Calculated properties

GaSnI2Cl (space group Cmcm) by r²SCAN+rVV10 => iodine 5p occupation number per atom 5.2, I 5p-band center vs. VBM (occupied states) -2.22 eV, chlorine 3p occupation number per atom 5.4, Cl 3p-band center vs. VBM (occupied states) -3.48 eV
Ta2MnFeIr2Zn2 (space group P-4m2) by DFT-r2SCAN => iridium 5d occupation number per atom 8.0, mean energy of the filled iridium 5d states measured from the Fermi level -3.48 eV, zinc 3d occupation number per atom 9.9, mean energy of the filled zinc 3d states measured from the Fermi level -7.34 eV
Ba$_{6}$AsTe$_{2}$At$_{3}$ (space group C2/m) by r²SCAN+rVV10 => tellurium 5s occupation number per atom 1.8, mean energy of the filled tellurium 5s states measured from the Fermi level -11.85 eV, tellurium 5p occupation number per atom 5.4, mean energy of the filled tellurium 5p states measured from the Fermi level -3.60 eV, astatine 6p occupation number per atom 5.7, mean energy of the filled astatine 6p states measured from the Fermi level -5.18 eV
strontiohurlbutite (SrBe$_{2}$(PO$_{4}$)$_{2}$) by DFT-r2SCAN => phosphorus 3p occupation number per atom 1.1, P 3p-band center vs. VBM (occupied states) -5.07 eV, oxygen 2p occupation number per atom 5.1, O 2p-band center vs. VBM (occupied states) -2.68 eV